Simulation summary

ZrTi2N (Cmmm) | anisotropic Eliashberg theory in r²SCAN | r2SCAN superconducting critical temperature from the anisotropic Eliashberg equations with any spin–orbit coupling (SOC) correction applied: 0.0 K
Sc2ZnS (Cmcm) | anisotropic Eliashberg theory in r²SCAN | r2SCAN superconducting critical temperature from the anisotropic Eliashberg equations with any spin–orbit coupling (SOC) correction applied: 1.0 K